Calculated properties

formula, symmetry, functional, result
CaMg2Al2N4, Cm, DFT-r2SCAN, cell volume 214.8 Å³; number of formula units Z 2; volume per atom 11.93 Å³
barium zirconium oxide BaZrO3, "R-3c, #167", PET-OMAD-S (machine-learned potential), volume of the unit cell (hexagonal axes) 438.5 Å³; number of atoms in the cell 30; volume per atom 14.62 Å³
ZrTi2N3, Cmmm, DFT-PBEsol, unit cell volume 246.6 Å³; number of atoms in the cell 24; volume per atom 10.28 Å³
lanthanum neptunium sulfide La4NpS5, "I4/m, #87", DFT-r2SCAN, cell volume 499.6 Å³; number of formula units Z 2; volume per atom 24.98 Å³
lithium bismuth gold oxide Li2BiAuO4, "I4/mcm, #140", DFT-HSE06, cell volume (32 atoms) 360.3 Å³
Nb-W-Ta compound Nb4W2Ta3, "P-3m1, #164", DFT-PBEsol, unit cell volume (Z = 1) 153.3 Å³; volume per atom 17.03 Å³
lutetium cobalt carbide LuCoC2, "Amm2, #38", SCAN+rVV10, conventional cell volume 88.76 Å³; number of formula units Z 2
GeO2, "Pnma, #62", DFT-HSE06, cell volume V 154.2 Å³; number of formula units Z 4; volume per atom 12.85 Å³